Computed values

At the DFT (r2SCAN) level, PrNi2Sb2 in I4/mmm (remark: not the ground state) shows a magnetic moment of 2.51 μB per formula unit.

According to r²SCAN+rVV10, ZrAc$_2$O$_4$I$_2$ in I4/mmm, #139 has a magnetic moment of 0.00 μB per formula unit.

According to r²SCAN+U, VCsO$_2$ in I$\bar{4}$2d, #122 has a magnetic moment of 0.00 μB per formula unit.

According to DFT (r2SCAN), Ir$_2$CoFeTa$_2$Mg$_2$ in P$\bar{4}$m2, #115 has a magnetic moment of 0.04 μB per formula unit.

At the DFT (r2SCAN) level, Zn$_4$CdTe$_5$ in P2$_1$, #4 shows a magnetic moment of 0.00 μB per formula unit.

According to DFT (r2SCAN), InNa$_5$O$_4$ in P$\bar{4}$2m, #111 has a magnetic moment of 0.00 μB per formula unit.

According to DFT (r2SCAN), PuPd2Si2 in I4/mmm has a magnetic moment of 0.00 μB per formula unit.

According to DFT (r2SCAN), Ta$_{11}$Li$_{60}$PO$_{60}$ in C2/m, #12 has a magnetic moment of 0.00 μB per formula unit.

According to hybrid DFT (HSE06), Cu$_5$Ni$_4$ in I4/mmm, #139 (remark: other calculations of this phase find no net moment) has a magnetic moment of 3.09 μB per formula unit.

At the DFT (r2SCAN) level, antifluorite Na2Se in Fm-3m shows a magnetic moment of 0.00 μB per formula unit.

At the DFT (r2SCAN) level, Pd$_4$LiH$_4$ in I4/m, #87 shows a magnetic moment of 0.00 μB per formula unit.

According to DFT (r2SCAN), Re$_2$MoCa$_2$O$_{12}$ in C2/c, #15 has a magnetic moment of 0.00 μB per formula unit.